First-principles data

LiMg in P6̄m2, #187
functional: PBEsol
unit cell volume (Z = 1): 41.90 Å³

rosiaite-type MnSb₂O₆
functional: r2SCAN
unit cell volume (Z = 1): 109.3 Å³

Heusler MnNi₂Sb in Fm3̄m, #225
functional: SevenNet-l3i5 (machine-learned potential)
volume of the conventional unit cell: 222.8 Å³
number of formula units Z: 4
volume per atom: 13.92 Å³

W₂Nb₅ in R3̄m, #166
functional: HSE06
unit cell volume (hexagonal axes): 358.8 Å³
number of formula units Z: 3
volume per atom: 17.08 Å³

SrYAgSe3 in Cmcm
functional: PBEsol
unit cell volume (24 atoms): 590.8 Å³

Zr4Re3 in P6/mmm
functional: r2SCAN
cell volume (7 atoms): 134.0 Å³
volume per atom: 19.15 Å³

BaPbTiSnO₆ in Aem2, #39
functional: SevenNet-l3i5 (machine-learned potential)
cell volume V (40 atoms): 619.6 Å³

Ca₃CdO₄ in Cmmm, #65
functional: r2SCAN0
unit-cell volume (Z = 2): 213.8 Å³

Ca3Tl4Al2 in C2/m
functional: LDA
unit cell volume: 441.7 Å³
number of formula units Z: 2

ramsdellite MnO₂ in Pnma, #62
functional: PBE
volume of the conventional unit cell (Z = 4): 122.6 Å³
volume per atom: 10.22 Å³

Au(AsF₆)F₂ in P1̄, #2
functional: r2SCAN+D4
cell volume V: 280.2 Å³
number of formula units Z: 2

NiAg2Cu4 in I4mm
functional: PET-OMat-S (machine-learned potential)
unit cell volume (Z = 2): 186.8 Å³
volume per atom: 13.34 Å³